First-principles data

We ran r²SCAN+DMFT at 600 K with a fixed double counting on Fe4 K1 Nb2 P4 in #139 (double counting: fixed, bands: r2scan, kelvin: 600) and found that its magnetic-ion PDOS normalized to the total DOS at the poorer DMFT gap edge (0 when the gap is absent or determined by a wide band) is 0.00 %. We ran PBEsol+DMFT at 600 K with a fixed double counting on Co1 Pd7 Si4 in #189 (double counting: fixed, bands: pbesol, kelvin: 600) and found that its magnetic-ion PDOS normalized to the total DOS at the poorer DMFT gap edge (0 when the gap is absent or determined by a wide band) is 0.00 %. We ran r²SCAN+DMFT at 600 K with a fixed double counting on AgNiO3 in R-3 (double counting: fixed, bands: r2scan, kelvin: 600) and found that its magnetic-ion PDOS normalized to the total DOS at the poorer DMFT gap edge (0 when the gap is absent or determined by a wide band) is 0.00 %. We ran PBEsol+DMFT at 600 K with a fixed double counting on ZrNbFe4 in F-43m (double counting: fixed, bands: pbesol, kelvin: 600) and found that its magnetic-ion PDOS normalized to the total DOS at the poorer DMFT gap edge (0 when the gap is absent or determined by a wide band) is 0.00 %. We ran r²SCAN+DMFT at 600 K with U = 6.5 eV and a fixed double counting on Al1 B2 Fe2 in #65 (u: 6.5, double counting: fixed, bands: r2scan, kelvin: 600) and found that its magnetic-ion PDOS normalized to the total DOS at the poorer DMFT gap edge (0 when the gap is absent or determined by a wide band) is 0.00 %. We ran r²SCAN+DMFT at 600 K with U = 0.5 eV, J = 0.1 eV and a fixed double counting on Ca2 Pt1 Si2 in #12 (u: 0.5, j: 0.1, double counting: fixed, bands: r2scan, kelvin: 600) and found that its magnetic-ion PDOS normalized to the total DOS at the poorer DMFT gap edge (0 when the gap is absent or determined by a wide band) is 0.00 %. When Cr3 Se2 Te1 in #63 (double counting: following, bands: pbesol, kelvin: 600) is calculated with PBEsol+DMFT at 600 K, the magnetic-ion PDOS normalized to the total DOS at the poorer DMFT gap edge (0 when the gap is absent or determined by a wide band) is 0.00 %. We ran PBEsol+DMFT at 600 K with a fixed double counting on Cr8 Cu3 Ni1 S16 in #160 and found that its magnetic-ion PDOS normalized to the total DOS at the poorer DMFT gap edge (0 when the gap is absent or determined by a wide band) is 0.00 %.